1. ScTi2Al3 in Imma: r²SCAN Sc 3d partial density of states at the Fermi level per eV per Sc atom 0.70, Ti 3d partial density of states at the Fermi level per eV per Ti atom 0.95, Al 3p partial density of states at the Fermi level per eV per Al atom 0.20
2. BaPtAuBiSb in P21/m: r²SCAN+rVV10 Sb 5p partial density of states at the Fermi level per eV per Sb atom 0.40
3. La2MgPd3P4 in P-4m2: r²SCAN La 5d partial density of states at the Fermi level per eV per La atom 0.23, La 4f partial density of states at the Fermi level per eV per La atom 0.10, Pd 4d partial density of states at the Fermi level per eV per Pd atom 0.29, P 3p partial density of states at the Fermi level per eV per P atom 0.32
4. GdPdP in P63/mmc: r²SCAN Gd 5d partial density of states at the Fermi level per eV per Gd atom 0.50, Gd 4f partial density of states at the Fermi level per eV per Gd atom 0.020, Pd 4d partial density of states at the Fermi level per eV per Pd atom 0.094, P 3p partial density of states at the Fermi level per eV per P atom 0.10
5. Sc2Nb4Si3C3 in C2/c: r²SCAN Sc 3d partial density of states at the Fermi level per eV per Sc atom 0.35, Nb 4d partial density of states at the Fermi level per eV per Nb atom 0.61, Si 3p partial density of states at the Fermi level per eV per Si atom 0.20, C 2p partial density of states at the Fermi level per eV per C atom 0.079
6. YMnPd6 in P4/mmm: r²SCAN Y 4d partial density of states at the Fermi level per eV per Y atom 0.50, Mn 3d partial density of states at the Fermi level per eV per Mn atom 0.24, Pd 4d partial density of states at the Fermi level per eV per Pd atom 0.68
7. Ce2Ir5B4 in Fmmm: r²SCAN Ce 5d partial density of states at the Fermi level per eV per Ce atom 0.42, Ce 4f partial density of states at the Fermi level per eV per Ce atom 1.67, Ir 5d partial density of states at the Fermi level per eV per Ir atom 0.15, B 2p partial density of states at the Fermi level per eV per B atom 0.095
8. La4InTe2Se in P2/m: r²SCAN+rVV10 Se 4p partial density of states at the Fermi level per eV per Se atom 0.045
9. Nb3SnH2 in Ama2: r²SCAN Nb 4d partial density of states at the Fermi level per eV per Nb atom 0.57, Sn 5s partial density of states at the Fermi level per eV per Sn atom 0.010, Sn 5p partial density of states at the Fermi level per eV per Sn atom 0.091, H 1s partial density of states at the Fermi level per eV per H atom 0.007
10. Ca3Ir3Si8 in F-43m: r²SCAN Ca 3d partial density of states at the Fermi level per eV per Ca atom 0.24, Ir 5d partial density of states at the Fermi level per eV per Ir atom 0.22, Si 3p partial density of states at the Fermi level per eV per Si atom 0.26
11. Mg2NiCuGe2 in Ibam: r²SCAN Ni 3d partial density of states at the Fermi level per eV per Ni atom 0.80, Cu 3d partial density of states at the Fermi level per eV per Cu atom 0.13, Ge 4s partial density of states at the Fermi level per eV per Ge atom 0.043, Ge 4p partial density of states at the Fermi level per eV per Ge atom 0.62
12. RuIr in Pmma: r²SCAN Ru 4d partial density of states at the Fermi level per eV per Ru atom 0.96, Ir 5d partial density of states at the Fermi level per eV per Ir atom 0.68
13. Ca2Pd12Si7 in P-3: r²SCAN Ca 3d partial density of states at the Fermi level per eV per Ca atom 0.43, Pd 4d partial density of states at the Fermi level per eV per Pd atom 0.20, Si 3p partial density of states at the Fermi level per eV per Si atom 0.37
14. Rh2IrPt in P4/mmm: r²SCAN Rh 4d partial density of states at the Fermi level per eV per Rh atom 1.07, Ir 5d partial density of states at the Fermi level per eV per Ir atom 0.98, Pt 5d partial density of states at the Fermi level per eV per Pt atom 0.76
15. U3Ni3Sn4 in I-43d: r²SCAN U 6d partial density of states at the Fermi level per eV per U atom 0.45, U 5f partial density of states at the Fermi level per eV per U atom 1.67, Ni 3d partial density of states at the Fermi level per eV per Ni atom 0.51, Sn 5s partial density of states at the Fermi level per eV per Sn atom 0.022, Sn 5p partial density of states at the Fermi level per eV per Sn atom 0.32
16. Hf2Ru3Ga2 in C2/m: r²SCAN Hf 5d partial density of states at the Fermi level per eV per Hf atom 0.28, Ru 4d partial density of states at the Fermi level per eV per Ru atom 0.68, Ga 4s partial density of states at the Fermi level per eV per Ga atom 0.050, Ga 4p partial density of states at the Fermi level per eV per Ga atom 0.31